DFT results

Task: estimate the r2SCAN result for Sr6P3N (space group R-3).
Answer: magnetic moment per formula unit 0.00 μB

Task: estimate the r²SCAN+U result for CuMgP4O12 (space group C2/c).
Answer: total spin moment 1.00 μB per formula unit

Q: What does HSE06 give for jamesonite Pb$_4$FeSb$_6$S$_{14}$ (remark: in its own antiferromagnetic order)?
A: The magnetic moment per formula unit is 0.00 μB.

Q: What does PBE+U give for K$_2$MnV$_2$O$_7$ (space group P$\bar{4}$2$_1$m) (remark: other calculations of this phase find no net moment)?
A: The net magnetisation per formula unit is 5.00 Bohr magnetons.

Task: estimate the r²SCAN+rVV10 result for La$_2$SnTe (space group P4/mmm).
Answer: net magnetic moment 0.00 μB/formula unit

Q: What does r2SCAN give for CsSrAsO$_4$ (space group Cmcm)?
A: The net magnetisation per formula unit is 0.00 Bohr magnetons.

Task: estimate the WC result for CoMn (space group R$\bar{3}$m) (remark: doubtful).
Answer: total spin moment 0.08 μB/formula unit

Q: What does r2SCAN give for Mn$_2$Cr$_4$Te$_7$S (space group R3m)?
A: The net magnetisation per formula unit is 22.00 Bohr magnetons.

Task: estimate the PBEsol result for IrLi$_3$N (space group Pm$\bar{3}$m) (remark: another spin order may be lower).
Answer: total spin moment per formula unit 1.29 μB

Task: estimate the rev-vdW-DF2 result for olivine lithium iron arsenate (space group Pnma) (remark: other calculations of this phase find no net moment).
Answer: magnetic moment per formula unit 4.01 μB

Task: estimate the r2SCAN result for NaNiTeO4 (space group Imma).
Answer: total spin moment 0.00 μB/formula unit

Q: What does r²SCAN+rVV10 give for Ba$_2$Ag$_4$Se$_5$ (space group C2/m)?
A: The total magnetic moment is 0.00 μB per formula unit.

Task: estimate the r2SCAN result for Li$_5$Cr$_2$Fe$_5$O$_{12}$ (space group C2) (remark: other calculations of this phase find no net moment).
Answer: total spin moment per formula unit 12.07 μB

Task: estimate the r²SCAN+U result for Cr$_3$F$_7$ (space group Cmcm).
Answer: magnetic moment 0.00 μB/formula unit

Q: What does r²SCAN+U give for Ag$_7$CuF$_{12}$ (space group P$\bar{1}$)?
A: The net moment is 0.00 μB/formula unit.

Q: What does r²SCAN+rVV10 give for CaCe$_2$I$_6$ (space group C2/m)?
A: The magnetic moment is 0.00 μB/formula unit.